First-principles data

Ba₂LuZrHO₅ in Cm / r2SCAN+U, at the ground state's structure / estimated depth of Ce³⁺'s 5d level below the conduction band 0.45 eV
NaBa4Lu2ScH6O6 in P4nc / r2SCAN+U, at the ground state's structure / estimated depth of Ce³⁺'s 5d level below the conduction band 1.21 eV